At the r2SCAN meta-GGA level, a neutral Li interstitial in In8P7As in Pmmm (32-atom cell) shows a maximum host-atom displacement of 0.235 Å.
According to r2SCAN meta-GGA, the point defect Ni_Hf^0 (14-fold site) in NiHf6Te2 in P31m (27-atom cell) has a maximum host-atom displacement of 0.095 Å.